Simulation summary

DFT (r2SCAN) gives MgCuAu6 (P4/mmm) a cell volume of 133.4 Å³ and a number of atoms in the cell of 8. DFT (r2SCAN) gives Ra2ScNbO6 (Amm2) a unit-cell volume (Z = 2) of 295.8 Å³ and a volume per atom of 14.79 Å³. SOGGA gives RhAu₈ (I4/mmm, No. 139) a cell volume V of 294.1 Å³, a number of atoms in the cell of 18 and a volume per atom of 16.34 Å³. DFT-PBEsol gives Ti₅In₃ (Cmmm, No. 65) a unit cell volume (16 atoms) of 288.6 Å³. r2SCAN+D4 gives BiSbCl6 (P21) a volume of the unit cell (Z = 2) of 444.3 Å³. DFT (r2SCAN) gives D022 VAl₃ a unit-cell volume (8 atoms) of 115.5 Å³ and a volume per atom of 14.44 Å³. DFT-PBEsol predicts that SiSe₂ (P4₂/mnm, No. 136) has a conventional cell volume (Z = 2) of 125.5 Å³. DFT (r2SCAN) gives MoFe₂Si (I4/mmm, No. 139) a volume of the conventional unit cell (8 atoms) of 95.40 Å³. r2SCAN+SOC predicts that W₁₀CuAg (Immm, No. 71) has a unit-cell volume (24 atoms) of 379.8 Å³. DFT (r2SCAN) predicts that double perovskite MgLa₂IrO₆ has a cell volume of 248.6 Å³ and a number of atoms in the cell of 20. SCAN predicts that ScGe2TaO8 (I-4m2) has a unit cell volume (Z = 2) of 270.2 Å³. DFT-PBEsol predicts that BaPt₂Ni (R-3m, No. 166) has a volume of the unit cell (hexagonal axes, Z = 3) of 270.4 Å³. optB88-vdW gives Mg₂CuScS₄ (I-42m, No. 121) a cell volume (16 atoms) of 357.3 Å³. DFT-PBE gives ordered Mg₀.₅Cd₀.₅Te (P3m1, No. 156) a volume of the conventional unit cell (8 atoms) of 283.6 Å³ and a volume per atom of 35.45 Å³. DFT (r2SCAN) predicts that Rb₄CaNp₃O₁₂ (Im-3m, No. 229) has a unit-cell volume of 640.0 Å³ and a number of formula units Z of 2. DFT (r2SCAN) gives NaY(NH₂)₄ (Cc, No. 9) a unit cell volume (Z = 4) of 537.6 Å³ and a volume per atom of 9.600 Å³.